Task: estimate the HSE result for orthorhombic FrFePO₄·6H₂O (space group Imm2).
Answer: computed direct band gap 3.65 eV and computed band gap including spin-orbit coupling 3.58 eV

Task: estimate the HSE result for triclinic C₂₆H₂₄Br₂CuN₄O₈ (space group P-1).
Answer: computed direct band gap 3.65 eV

Task: estimate the HSE result for SrSn2Te3 (space group Immm).
Answer: computed direct band gap 1.05 eV, computed band gap including spin-orbit coupling 0.86 eV and computed spin-orbit-corrected direct band-gap energy 0.86 eV

Q: What does HSE give for tetragonal In₂AsP (space group I-42d)?
A: The computed direct band gap is 0.91 eV and the computed band gap including spin-orbit coupling is 0.85 eV.